First-principles data

Calculations on Cd5HgS3Te3 in No. 8 (biaxial ε_∥ = -0.8%, (001) plane) with HSE06 yield a longest Hg bond length in the first coordination shell of 2.782 angstrom and a lattice strain perpendicular to the (001) planes of 0.878 %.